Simulation summary

With r2SCAN, we obtain for SrRh<sub>6</sub>SiAs<sub>3</sub> (space group P-6m2, #187) a nearest neighbours (Rh–As) of 2.48 Å, a nearest neighbours (Rh–Si) of 2.48 Å and a nearest neighbours (Sr–As) of 3.05 Å. Calculations on a Rb<sub>2</sub>RuO<sub>4</sub>(001) slab (space group Pnma, #62) (terminated by Rb over 2 O) with r2SCAN yield a filled surface states above valence top of 0.10 eV and a tensile surface stress averaged over directions of 0.1 N/m. With r2SCAN, we obtain for SrMgF<sub>4</sub> (space group I4<sub>1</sub>/a, #88) a distance to the next valence band of 0.00 eV. With r2SCAN+rVV10, we obtain for Na<sub>8</sub>SnSb<sub>4</sub> (space group Fd-3m, #227) an electrons per atom (filled shells, Sn 5s) of 1.4, a band centre from the valence band top (filled shells, Sn 5s) of -7.69 eV, an electrons per atom (filled shells, Sn 5p) of 2.6, an electrons per atom (filled shells, Sb 5s) of 1.7, a band centre from the valence band top (filled shells, Sb 5s) of -8.11 eV and an electrons per atom (filled shells, Sb 5p) of 4.4. With r2SCAN+rVV10, we obtain for Rb<sub>3</sub>NpPu<sub>3</sub>S<sub>8</sub> (space group R-3m, #166) a hole mass (in the ab plane) of 1.9 m_e. With r2SCAN+rVV10 with HSE06 band edges, we obtain for F-43m AlP(110)/P6<sub>3</sub>mc MgTe(11-20) a valence offset (film less substrate) of 0.267 eV and a conduction offset (film less substrate) of -0.581 eV. Calculations on CaZr(SO<sub>4</sub>)<sub>3</sub> (space group R3c, #161) with r2SCAN yield an electronic permittivity of 2.48, an ionic permittivity of 4.76, a refractive index of 1.57, a birefringence of 0.006, a reflectance below the gap of 0.050 and an electronic polarisability of 21.7 Å³ per formula unit. Calculations on Cs3SrCa2F9 (space group P-3m1) with r2SCAN+SOC yield a valence spin splitting of 0.00 meV, a valence spin splitting coefficient α of 0.00 eV Å, a conduction spin splitting of 0.00 meV and a conduction spin splitting coefficient α of 0.00 eV Å. With r2SCAN+rVV10, we obtain for TiTaSe (space group P4/nmm) (no spin) a formation energy of -0.5 eV/atom. Calculations on a R3c BiAlO<sub>3</sub>(11-20)/Fd-3m MgSc<sub>2</sub>S<sub>4</sub>(110) junction with r2SCAN+rVV10 yield a shortest distance across of 1.90 Å. Calculations on tetragonal PbTiO<sub>3</sub> (space group P4mm, #99) (uniaxial strain ∥ [100]: +2%) with r2SCAN yield a density of 7.669 g/cm³, a mean distance to the nearest neighbour of 1.987 Å and a longest distance from O to its first shell of neighbours of 2.001 Å. In the lab, unstrained PbTiO3 (perovskite, P4mm) shows a density of 8.014 g/cm³ (from unit-cell volume). With r2SCAN, we obtain for TiNb<sub>12</sub>In<sub>3</sub> (space group Pmmm, #47) a resistivity times mean free path along worst axis of 15.8 ×10⁻¹⁶ Ω m².